Task: estimate the r2SCAN result for FePS in P21/c.
Answer: net magnetic moment μ 0.0 μB per atom

Q: What does r2SCAN give for NiAl in P-6m2 (on the lattice of TiAl)?
A: The net magnetic moment μ is 0.0 μB per atom.

Task: estimate the r2SCAN result for CuIn2Se3Br in Cm.
Answer: net magnetic moment μ 0.0 μB per atom

Q: What does r2SCAN give for Na2VF4 in Cmmm?
A: The net magnetic moment μ is 0.0 μB per atom.

Q: What does rev-vdW-DF2 give for PbI2 in P4/nmm?
A: The net magnetic moment μ is 0.0 μB per atom.

Q: What does r2SCAN+rVV10 give for Cs2LiCoCl6 in R-3m?
A: The net magnetic moment μ is 0.0 μB per atom.

Task: estimate the r2SCAN result for LiTbW2O8 in C2 (remark: 4f moments left out).
Answer: net magnetic moment μ 0.0 μB per atom

Task: estimate the r2SCAN result for CsCuPdF5 in Imma.
Answer: net magnetic moment μ 0.0 μB per atom